Calculated properties

SevenNet-0 (machine-learned potential) predicts that Pb2ZrNbO6 (R3m) (remark: without LO-TO splitting) has a highest zone-center phonon of 671 cm-1.

SevenNet-l3i5 (machine-learned potential) predicts that AlRuGa (Pmmm) has a shear modulus (Hill average) of 51.04 GPa, a Young's modulus (Hill average) of 135.1 GPa, a Poisson's ratio (Hill average) of 0.323, a longitudinal speed of sound in a polycrystal of 5.504 km/s, a transverse speed of sound in a polycrystal of 2.813 km/s and an elastic Debye temperature of 365.1 K.